Task: estimate the rMS-RPBEl result for La₂S₃ in R-3c.
Answer: unit cell volume (hexagonal axes) 905.2 Å³ and number of atoms in the cell 30

Q: What does r2SCAN give for Yb₂Ge in Pnma?
A: The unit cell volume (Z = 4) is 308.8 Å³.

Task: estimate the r2SCAN result for Tc₂MnPd₃ in P-62m.
Answer: cell volume 86.52 Å³ and number of formula units Z 1

Task: estimate the PW91 result for ZnSiO₃ in C2/m.
Answer: unit cell volume 196.1 Å³ and number of atoms in the cell 20

Q: What does r2SCAN give for Tm₂Cd₆Zn in C2/m?
A: The volume of the conventional unit cell (18 atoms) is 385.2 Å³ and the volume per atom is 21.40 Å³.

Q: What does r2SCAN give for YGeO in P2₁/m?
A: The cell volume (Z = 2) is 109.8 Å³.

Q: What does PBEsol give for Sr2PtH4 in I4/mmm?
A: The unit cell volume (14 atoms) is 196.2 Å³.

Q: What does revTPSS give for Na₄AsI in I4/mmm?
A: The conventional cell volume is 382.9 Å³ and the number of formula units Z is 2.

Q: What does PET-MAD-S 1.6 (machine-learned potential) give for Ti₄Si₃Ge in Fmmm?
A: The unit cell volume is 475.2 Å³ and the number of formula units Z is 4.

Task: estimate the optB88-vdW result for PbSb in R3m.
Answer: unit cell volume (hexagonal axes) 449.1 Å³ and number of atoms in the cell 12

Q: What does r2SCAN give for Hf2RuZn in Fm-3m?
A: The volume of the conventional unit cell (16 atoms) is 278.9 Å³.

Q: What does r2SCAN+rVV10 give for Hf₂PS₂ in P6₃/mmc?
A: The unit cell volume (10 atoms) is 206.9 Å³ and the volume per atom is 20.69 Å³.

Task: estimate the r2SCAN result for La₂Tc₃O₉ in P-3m1.
Answer: cell volume V 181.9 Å³ and number of atoms in the cell 14

Task: estimate the PBE result for K₄Ag₂SbAs in Amm2.
Answer: volume of the conventional unit cell 530.7 Å³ and number of formula units Z 2

Task: estimate the LDA result for magnesite (MgCO3) in R-3c.
Answer: volume of the unit cell (hexagonal axes, Z = 6) 273.1 Å³ and volume per atom 9.102 Å³

Task: estimate the r2SCAN result for LiBeTiF₇ in R3.
Answer: conventional cell volume (hexagonal axes, Z = 3) 455.4 Å³

Task: estimate the PBEsol result for MgCd₃O₄ in P3m1.
Answer: unit cell volume 121.8 Å³ and number of formula units Z 1

Q: What does r2SCAN give for YGa in Cmcm?
A: The unit cell volume (8 atoms) is 191.1 Å³ and the volume per atom is 23.89 Å³.

Task: estimate the EAM (force field) result for Ni₂CoPd in P-6m2.
Answer: unit-cell volume (Z = 1) 48.60 Å³

Task: estimate the r2SCAN result for Rh(BF₄)F₂ in I4/mcm.
Answer: conventional cell volume 397.4 Å³ and number of formula units Z 4

Task: estimate the rev-vdW-DF2 result for PbLuAuSe₃ in C2/m.
Answer: volume of the unit cell 645.1 Å³ and number of atoms in the cell 24

Task: estimate the PBEsol result for CaLiBi in I4/mmm.
Answer: unit cell volume (Z = 4) 322.8 Å³

Q: What does r2SCAN give for Mg₄CuSe₅ in Immm?
A: The volume of the conventional unit cell is 394.7 Å³ and the number of formula units Z is 2.

Q: What does PBEsol give for body-centered cubic Au?
A: The conventional cell volume (2 atoms) is 34.08 Å³.